First-principles data

## MgMo2Si2 (space group P4/mbm)
r²SCAN results
resistivity times mean free path along worst axis: 114 ×10⁻¹⁶ Ω m²

## MnNi15Ge4 (space group P4/mmm)
r²SCAN results
resistivity times mean free path along worst axis: 43.4 ×10⁻¹⁶ Ω m²
spin polarisation of current: 42 %

## Sc2AuSi2 (space group P4/mbm)
r²SCAN results
resistivity times mean free path along worst axis: 18.0 ×10⁻¹⁶ Ω m²

## BaCu2In5 (space group Immm)
r²SCAN results
resistivity times mean free path along worst axis: 22.5 ×10⁻¹⁶ Ω m²

## V12Au3Ge (space group Pmmm)
r²SCAN results
resistivity times mean free path along worst axis: 37.6 ×10⁻¹⁶ Ω m²

## Zr2Cu2Si2AsP (space group P4mm)
r²SCAN results
resistivity times mean free path along worst axis: 60.3 ×10⁻¹⁶ Ω m²

## Zr4N3 (space group C2/m)
r²SCAN results
resistivity times mean free path along worst axis: 22.4 ×10⁻¹⁶ Ω m²

## Rh2VO6 (space group P321)
r²SCAN results
resistivity times mean free path along worst axis: 67.0 ×10⁻¹⁶ Ω m²
spin polarisation of current: -100 %

## Pd6PtGe (space group Cmmm)
r²SCAN results
resistivity times mean free path along worst axis: 13.2 ×10⁻¹⁶ Ω m²

## Hf2CS (space group R3m)
r²SCAN results
resistivity times mean free path along worst axis: 119 ×10⁻¹⁶ Ω m²

## MgMnSb (space group Pnma)
r²SCAN results
resistivity times mean free path along worst axis: 67.9 ×10⁻¹⁶ Ω m²

## TbZnSn (space group P63/mmc)
r²SCAN results
resistivity times mean free path along worst axis: 91.1 ×10⁻¹⁶ Ω m²

## AgBi2IrO8 (space group Cmmm)
r²SCAN results
resistivity times mean free path along worst axis: 77.0 ×10⁻¹⁶ Ω m²

## Na2Cu2MnTe4 (space group C2/m)
r²SCAN results
resistivity times mean free path along worst axis: 64.8 ×10⁻¹⁶ Ω m²
spin polarisation of current: 35 %

## Ag8TeSe2 (space group Cm)
r²SCAN results
resistivity times mean free path along worst axis: 224 ×10⁻¹⁶ Ω m²

## LaPdAuGa2 (space group P4/nmm)
r²SCAN results
resistivity times mean free path along worst axis: 54.2 ×10⁻¹⁶ Ω m²